{"compound": "CoCu2Ni", "space_group": "C2/m", "method": "HSE06", "remark": "doubtful", "cell volume V [Å³]": 93.87, "number of atoms in the cell": 8}
{"compound": "TiMoN2", "space_group": "P-6m2", "method": "PBE", "cell volume (4 atoms) [Å³]": 39.72, "volume per atom [Å³]": 9.930}